PET-OMat-S (machine-learned potential) predicts that W (Im-3m) has a volume of the unit cell of 32.34 Å³ and a number of atoms in the cell of 2.
r2SCAN predicts that Y$_5$In (P4/mmm, tetragonal) has a volume of the unit cell of 187.5 Å³ and a number of atoms in the cell of 6.
r2SCAN predicts that ScPd6Sn (P4/mmm) has a volume of the unit cell (8 atoms) of 127.1 Å³.
r2SCAN predicts that In$_3$Ga$_2$Sb$_4$As (I$\bar{4}$m2, tetragonal) has a volume of the unit cell of 625.8 Å³, a number of formula units Z of 2 and a volume per atom of 31.29 Å³.
r2SCAN predicts that BeHgGe$_2$As$_4$ (P1, triclinic) has a volume of the unit cell of 359.7 Å³ and a number of atoms in the cell of 16.
r2SCAN gives Bi$_3$ScO$_6$ (R$\bar{3}$, rhombohedral) a volume of the unit cell (hexagonal axes, 60 atoms) of 963.0 Å³.
r2SCAN+rVV10 gives Ga5SbAs4 (P21) a volume of the unit cell of 471.6 Å³ and a number of atoms in the cell of 20.
PBE predicts that PdNpTe (P6$_3$/mmc, hexagonal) has a volume of the unit cell (6 atoms) of 141.1 Å³ and a volume per atom of 23.51 Å³.
PET-OMAD-S (machine-learned potential) gives V$_3$Cr (Fm$\bar{3}$m, cubic) a volume of the unit cell of 198.1 Å³ and a number of atoms in the cell of 16.
optB88-vdW predicts that RuIrGeSi (P4mm, tetragonal) has a volume of the unit cell (4 atoms) of 56.59 Å³ and a volume per atom of 14.15 Å³.
PBEsol gives TiGeC2 (P63mc) a volume of the unit cell (8 atoms) of 100.4 Å³.
r2SCAN predicts that MgCd$_2$Zn$_2$O$_5$ (C222, orthorhombic) has a volume of the unit cell of 540.7 Å³, a number of formula units Z of 4 and a volume per atom of 13.52 Å³.